DFT results

According to vdW-DF2, WB4 (space group P63/mmc) has a unit cell volume of 86.20 Å³ and a number of formula units Z of 2.

According to r2SCAN, Ca2CuZnGeAs (space group P-6m2) has a unit cell volume of 124.3 Å³ and a number of formula units Z of 1.

At the LAK level, Ag2CdSiS3Te (space group Cm) shows a volume of the conventional unit cell (Z = 2) of 412.5 Å³.

According to r²SCAN+D3(BJ), C2HgN2 (space group I-42d) has a unit-cell volume of 794.3 Å³, a number of formula units Z of 8 and a volume per atom of 19.86 Å³.

At the BEEF-vdW level, Cr2NiPtN (space group P4/mmm) (remark: doubtful) shows a unit cell volume of 58.51 Å³, a number of atoms in the cell of 5 and a volume per atom of 11.70 Å³.

At the r2SCAN level, KNa11Rh6F36 (space group P3) shows a conventional cell volume (54 atoms) of 704.2 Å³.

At the r2SCAN level, SrZn3S4 (space group P4/mmm) shows a volume of the unit cell of 157.4 Å³ and a number of atoms in the cell of 8.

At the rVV10 level, divanadium pentasulfide (V2S5) (space group Pmmn) shows a unit-cell volume of 350.0 Å³ and a number of atoms in the cell of 14.

At the PBE level, AuGaAl (space group F-43m) shows a unit cell volume of 227.6 Å³, a number of atoms in the cell of 12 and a volume per atom of 18.97 Å³.

According to PBEsol, trilithium bismuthide (Li3Bi) (space group P6_3/mmc) has a volume of the unit cell (Z = 2) of 164.2 Å³.

According to HSE06, AlSi3As (space group Cc) has a cell volume of 432.4 Å³ and a number of formula units Z of 4.

According to r²SCAN+SOC, ReRh2 (space group Cmcm) has a unit cell volume of 166.6 Å³ and a number of atoms in the cell of 12.